Calculated properties

## Ti2Zn3Sn [Pmmm]
r²SCAN results
unit cell volume: 193.1 Å³
number of formula units Z: 2

## ScAl₂InN₄ [R3̄m]
GGA-PBEsol results
cell volume (hexagonal axes): 242.2 Å³
number of atoms in the cell: 24
volume per atom: 10.09 Å³